First-principles data

formula	symmetry	theory	result
ZrFeAl intermetallic	Amm2	r2SCAN meta-GGA	root mean square Fermi velocity 2.34 10⁵ m/s; plasma energy along the a direction 2.25 eV; plasma frequency along the b axis 2.48 eV; intraband plasma frequency for c-axis polarisation 2.41 eV
Ta₂Pb₂CS₂	R3̄m	r2SCAN meta-GGA	root mean square Fermi velocity 6.78 10⁵ m/s; plasma energy along the a direction 5.83 eV; plasma frequency along the b axis 5.83 eV; intraband plasma frequency for c-axis polarisation 2.62 eV; r2SCAN Drude plasma frequency averaged in the layer plane 5.83 eV
iridium telluride (IrTe₂)	Pnma	r2SCAN meta-GGA	root mean square Fermi velocity 3.85 10⁵ m/s; plasma energy along the a direction 2.84 eV; plasma frequency along the b axis 1.85 eV; intraband plasma frequency for c-axis polarisation 0.83 eV